DFT results

Compound & Symmetry & Method & Result \\
\hline
InSiTe3 & P-31m & r2SCAN+rVV10 & nearest neighbours (Si–Si) 2.31 Å; nearest neighbours (Si–Te) 2.51 Å; nearest neighbours (In–Te) 3.01 Å \\
ZrCu4Al2 & I4/mmm & DFT-r2SCAN & magnetic moment 0.00 μB per atom \\